Computed values

| compound | symmetry | method | remark | result | observed |
|---|---|---|---|---|---|
| cerium copper osmium oxide CeCu₃Os₄O₁₂ | Im3̄ | r2SCAN+U | - | largest atomic moment 0.97 μB; magnetisation 0.48 T; size of the spin polarisation at Fermi level 77 % | - |
| fcc iron | - | r²SCAN | - | largest atomic moment 2.93 μB; magnetisation 2.70 T; size of the spin polarisation at Fermi level 65 %; lead of parallel spins over the best other order 66 meV per magnetic atom | ordered moment = 0.7 μB (fcc, for Fe, metastable fcc phase); Fe (fcc, Fm-3m): saturation moment per atom = 2.5 μB (film, metastable fcc, epitaxial, high-spin, lattice constant 3.65 A) |
| Ag13OsO6 | Fm-3c | r²SCAN | - | largest atomic moment 0.29 μB; magnetisation 0.03 T; size of the spin polarisation at Fermi level 53 %; lead of parallel spins over the best other order 6 meV per magnetic atom | - |
| Rb2NaNiF6 | I4/mmm | r2SCAN+U | the magnetic order is undecided | largest atomic moment 0.91 μB; magnetisation 0.08 T; lead of parallel spins over the best other order 1 meV per magnetic atom | - |
| sodium cobalt oxide Na₂CoO₃ | Cmme | r²SCAN | - | largest atomic moment 2.75 μB; magnetisation 0.00 T; lead of parallel spins over the best other order -302 meV per magnetic atom | - |
| bismuth manganese gallium oxide Bi₂MnGaO₆ | Pc | r2SCAN+U+rVV10 | - | largest atomic moment 3.26 μB; magnetisation 0.36 T; lead of parallel spins over the best other order 5 meV per magnetic atom | - |
| strontium indium ruthenium oxide Sr₂InRuO₆ | P2₁/c | r²SCAN | - | largest atomic moment 1.59 μB; magnetisation 0.00 T; lead of parallel spins over the best other order -15 meV per magnetic atom | - |
| NaCuNiF6 | R3 | r2SCAN+U | - | largest atomic moment 1.61 μB; magnetisation 0.00 T; lead of parallel spins over the best other order -201.3 meV per magnetic atom | - |
| strontium rhenium technetium oxide Sr₂ReTcO₆ | I4/m | r²SCAN | - | largest atomic moment 1.41 μB; magnetisation 0.00 T | - |
| FKNbO₂ | P4/mmm | r2SCAN+rVV10 | - | largest atomic moment 0.47 μB; magnetisation 0.00 T; size of the spin polarisation at Fermi level 0.0 %; lead of parallel spins over the best other order -31 meV per magnetic atom | - |
| La6CdPb | Fm-3m | r²SCAN | - | largest atomic moment 0.22 μB; magnetisation 0.09 T; size of the spin polarisation at Fermi level 15 % | - |
| Y-Mn-Ni compound YMnNi₄ | F4̄3m | r²SCAN | - | largest atomic moment 4.14 μB; magnetisation 0.80 T; size of the spin polarisation at Fermi level 73 %; lead of parallel spins over the best other order 30 meV per magnetic atom | - |